First-principles data

| Crystal | Symmetry | Functional | Remark | Result |
|---|---|---|---|---|
| Na-Ba-Cd compound NaBaCd₄ | F4̄3m | r²SCAN | - | total spin moment per formula unit 0.00 μB |
| C3 Cr4 N1 | Pm3̄m | r2SCAN+rVV10 | not the ground state | net moment per formula unit 7.93 μB |
| Rh₂SnTe (rhodium tin telluride) | P2₁/c | r2SCAN+rVV10 | - | magnetic moment 0.00 μB per formula unit |
| Co2 Mn1 Ni2 Pt2 Ru1 | P4/mmm | GGA-PBE | another spin order may be lower | net moment per formula unit 8.95 μB |
| Rb₃CeTh₂Se₆ (rubidium cerium thorium selenide) | C2/m | r2SCAN+rVV10 | - | magnetic moment 1.84 μB/formula unit |
| La2NiMnO6 | P21/c | r2SCAN+U | - | total spin moment per formula unit 5.0 μB |
| Pt1 S1 Se3 V1 | Pm | PBE+D3(BJ) | another spin order may be lower | magnetic moment per formula unit 0.98 μB |
| ReFeP (rhenium iron phosphide) | Pnma | r²SCAN | - | magnetic moment 0.00 μB/formula unit |
| YIr₂O₆ (yttrium iridium oxide) | P3̄1m | r²SCAN | - | magnetic moment per formula unit 0.00 μB |
| EuOs₂P₂ (europium osmium phosphide) | I4/mmm | r²SCAN | - | total magnetic moment per formula unit 6.83 μB |
| Co-Mn-Fe compound Co₂MnFe | P4/mmm | LDA | - | total magnetic moment 8.80 μB/formula unit |
| TaVS5 | Pm | LDA | - | net magnetic moment 0.00 μB per formula unit |
| GeS2 | P42/nmc | r2SCAN+D4 | - | magnetic moment 0.00 μB/formula unit |
| CaZrF₆ (calcium zirconium fluoride) | P3̄1c | r2SCAN+rVV10 | - | magnetic moment per formula unit 0.00 μB |
| Cr₂HfZr₂S₈ (chromium hafnium zirconium sulfide) | C2/m | PBEsol+SOC | another spin order may be lower | magnetic moment 5.85 μB/formula unit |
| pyrite-type FeTe₂ | - | GGA-PBEsol | - | magnetic moment per formula unit 0.00 μB |
| LaAl₂Si₂ (lanthanum aluminum silicide) | P3̄m1 | r2SCAN+rVV10 | - | net moment per formula unit 0.00 μB |
| Li₂CuW₂O₈ (lithium copper tungsten oxide) | P1̄ | r2SCAN+U | - | total magnetic moment 0.00 μB per formula unit |
| MnNiAs (manganese nickel arsenide) | Pmm2 | GGA-PBE | another spin order may be lower | magnetic moment 2.18 μB per formula unit |
| Ag₂NpBr₅ (silver neptunium bromide) | P1 | r2SCAN+rVV10 | - | total magnetic moment 4.0 μB per formula unit |
| Tl-2212 (Tl₂Ba₂CaCu₂O₈) | - | MS2 | in its own antiferromagnetic order | magnetic moment 0.00 μB/formula unit |
| La2ScTiO6 | I4/m | GGA-PBE | another spin order may be lower | total spin moment per formula unit 0.95 μB |
| CdF | I4/mmm | HSE06 | - | magnetic moment 0.00 μB/formula unit |
| orthorhombic ZnSnN₂ | Pna2₁ | r2SCAN+rVV10 | - | total magnetic moment 0.00 μB/formula unit |
| Y-Fe-Al compound Y₂FeAl₃ | R3̄m | optB88-vdW | - | total spin moment 2.02 μB/formula unit |
| Co-Au-In compound CoAu₂In₃ | P3m1 | PW91 | another spin order may be lower | magnetic moment 1.45 μB/formula unit |
| Br1 F4 Pu2 | R3̄m | r2SCAN+U | - | magnetic moment 11.00 μB per formula unit |
| Mg₃ZnV₂O₈ (magnesium zinc vanadium oxide) | R3̄m | PBEsol+U | another spin order may be lower | total spin moment per formula unit 2.00 μB |
| Cu-Ag-Zn compound CuAgZn₂ | Fm3̄m | r²SCAN | - | total spin moment 0.00 μB/formula unit |
| inverse spinel MgIn₂S₄ | Imma | LDA | - | total magnetic moment 0.00 μB/formula unit |
| CsNpF₅ (cesium neptunium fluoride) | C2/c | r2SCAN+U | - | total magnetic moment 0.00 μB/formula unit |
| YMnSi (yttrium manganese silicide) | Pnma | r²SCAN | - | net magnetic moment 0.00 μB/formula unit |